DFT results

We ran r2SCAN meta-GGA on ZrCrCo4 (F-43m, No. 216) and found that its free-carrier plasma frequency is 3.58 eV, its Fermi velocity vF (rms) is 2.32 ×10⁵ m/s, its figure of merit ρ0λ is 9.52 ×10⁻¹⁶ Ω m² and its transport spin polarisation is -12 %.
We ran r2SCAN meta-GGA on Ca3Ni8Zn (R3m, No. 160) and found that its free-carrier plasma frequency is 2.48 eV, its Fermi velocity vF (rms) is 2.23 ×10⁵ m/s, its figure of merit ρ0λ is 20.2 ×10⁻¹⁶ Ω m², its plasma frequency along the direction where it is lowest is 2.01 eV, its maximum plasma frequency is 2.69 eV and its best-axis ρλ is 17.8 ×10⁻¹⁶ Ω m².
We ran r2SCAN meta-GGA on Sc6NS5 (C2/m, No. 12) and found that its free-carrier plasma frequency is 3.62 eV, its Fermi velocity vF (rms) is 4.37 ×10⁵ m/s, its figure of merit ρ0λ is 17.2 ×10⁻¹⁶ Ω m², its plasma frequency along the direction where it is lowest is 3.19 eV, its maximum plasma frequency is 3.95 eV and its best-axis ρλ is 15.2 ×10⁻¹⁶ Ω m².
We ran r2SCAN meta-GGA on CaIn3Sn2 (Cmmm) and found that its free-carrier plasma frequency is 6.04 eV, its Fermi velocity vF (rms) is 8.31 ×10⁵ m/s, its figure of merit ρ0λ is 11.9 ×10⁻¹⁶ Ω m², its plasma frequency along the direction where it is lowest is 5.76 eV, its maximum plasma frequency is 6.42 eV and its best-axis ρλ is 10.8 ×10⁻¹⁶ Ω m².
When SrMgZnIn2 (I-4m2) is calculated with r2SCAN meta-GGA, the free-carrier plasma frequency is 5.19 eV, the Fermi velocity vF (rms) is 7.87 ×10⁵ m/s, the figure of merit ρ0λ is 15.1 ×10⁻¹⁶ Ω m², the plasma frequency along the direction where it is lowest is 5.04 eV, the maximum plasma frequency is 5.47 eV and the best-axis ρλ is 13.5 ×10⁻¹⁶ Ω m².
When MoRhPt4 (C2/m) is calculated with r2SCAN meta-GGA, the free-carrier plasma frequency is 4.54 eV, the Fermi velocity vF (rms) is 3.12 ×10⁵ m/s, the figure of merit ρ0λ is 8.16 ×10⁻¹⁶ Ω m², the plasma frequency along the direction where it is lowest is 4.13 eV, the maximum plasma frequency is 5.04 eV and the best-axis ρλ is 7.02 ×10⁻¹⁶ Ω m².
When BaSr (Cmmm) is calculated with r2SCAN meta-GGA, the free-carrier plasma frequency is 2.07 eV, the Fermi velocity vF (rms) is 3.93 ×10⁵ m/s, the figure of merit ρ0λ is 48.4 ×10⁻¹⁶ Ω m², the plasma frequency along the direction where it is lowest is 1.86 eV, the maximum plasma frequency is 2.36 eV and the best-axis ρλ is 36.4 ×10⁻¹⁶ Ω m².
We ran r2SCAN meta-GGA on Ti3CuAl2C (Fd-3m, No. 227) and found that its free-carrier plasma frequency is 1.37 eV, its Fermi velocity vF (rms) is 1.55 ×10⁵ m/s and its figure of merit ρ0λ is 43.5 ×10⁻¹⁶ Ω m².
When Pd2PtGe2 (Cmc21) is calculated with r2SCAN meta-GGA, the free-carrier plasma frequency is 4.11 eV, the Fermi velocity vF (rms) is 5.91 ×10⁵ m/s, the figure of merit ρ0λ is 18.3 ×10⁻¹⁶ Ω m², the plasma frequency along the direction where it is lowest is 2.84 eV, the maximum plasma frequency is 4.86 eV and the best-axis ρλ is 13.3 ×10⁻¹⁶ Ω m².
When Mn4Ir2GaSi (P-4m2, No. 115) is calculated with r2SCAN meta-GGA, the free-carrier plasma frequency is 3.04 eV, the Fermi velocity vF (rms) is 4.79 ×10⁵ m/s, the figure of merit ρ0λ is 26.1 ×10⁻¹⁶ Ω m², the plasma frequency along the direction where it is lowest is 2.80 eV, the maximum plasma frequency is 3.16 eV and the best-axis ρλ is 24.7 ×10⁻¹⁶ Ω m².
We ran r2SCAN meta-GGA on Sc4TaCo5 (P4/mmm, No. 123) and found that its free-carrier plasma frequency is 2.83 eV, its Fermi velocity vF (rms) is 3.47 ×10⁵ m/s, its figure of merit ρ0λ is 23.6 ×10⁻¹⁶ Ω m², its plasma frequency along the direction where it is lowest is 1.46 eV, its maximum plasma frequency is 3.31 eV and its best-axis ρλ is 17.4 ×10⁻¹⁶ Ω m².
We ran r2SCAN+rVV10 on BaSrPt (C2/m, No. 12) and found that its free-carrier plasma frequency is 2.39 eV, its Fermi velocity vF (rms) is 4.91 ×10⁵ m/s, its figure of merit ρ0λ is 44.2 ×10⁻¹⁶ Ω m², its plasma frequency along the direction where it is lowest is 2.33 eV, its maximum plasma frequency is 2.44 eV and its best-axis ρλ is 43.6 ×10⁻¹⁶ Ω m².
When BaCaPd2In2 (P-3m1, No. 164) is calculated with r2SCAN meta-GGA, the free-carrier plasma frequency is 4.17 eV, the Fermi velocity vF (rms) is 5.26 ×10⁵ m/s, the figure of merit ρ0λ is 16.7 ×10⁻¹⁶ Ω m², the plasma frequency along the direction where it is lowest is 2.60 eV, the maximum plasma frequency is 4.77 eV and the best-axis ρλ is 13.8 ×10⁻¹⁶ Ω m².
We ran r2SCAN meta-GGA on Sr2NiCuGe4 (Amm2) and found that its free-carrier plasma frequency is 4.29 eV, its Fermi velocity vF (rms) is 5.94 ×10⁵ m/s, its figure of merit ρ0λ is 16.5 ×10⁻¹⁶ Ω m², its plasma frequency along the direction where it is lowest is 3.24 eV, its maximum plasma frequency is 5.09 eV and its best-axis ρλ is 11.7 ×10⁻¹⁶ Ω m².
We ran r2SCAN meta-GGA on Y2AuSn (Amm2) and found that its free-carrier plasma frequency is 2.82 eV, its Fermi velocity vF (rms) is 4.75 ×10⁵ m/s, its figure of merit ρ0λ is 30.7 ×10⁻¹⁶ Ω m², its plasma frequency along the direction where it is lowest is 1.92 eV, its maximum plasma frequency is 3.97 eV and its best-axis ρλ is 16.8 ×10⁻¹⁶ Ω m².
When NiAu3Sn6 (P21/c, No. 14) is calculated with r2SCAN meta-GGA, the free-carrier plasma frequency is 4.06 eV, the Fermi velocity vF (rms) is 5.98 ×10⁵ m/s, the figure of merit ρ0λ is 19.1 ×10⁻¹⁶ Ω m², the plasma frequency along the direction where it is lowest is 3.84 eV, the maximum plasma frequency is 4.37 eV and the best-axis ρλ is 16.9 ×10⁻¹⁶ Ω m².